compound  functional  unit-cell volume (4 atoms) [Å³]
wurtzite mercuric telluride  r²SCAN  142.5